First-principles data

At the DFT (PBEsol) level, cubic perovskite SrSnO₃ (remark: doubtful) shows a static dielectric constant κ of 77.2. In experiments on SrSnO3 (perovskite, Pnma), the static permittivity is 18 (ceramic, 293 K, at 1 MHz).
At the r2SCAN+rVV10 level, K₂LiAs₃Te₃O₁₈ in P321 shows a calculated density of 4.48 g cm⁻³, an energy above the lowest-energy combination of other phases of 21 meV/atom and a cohesive energy (E_coh) of 4.08 eV atom⁻¹.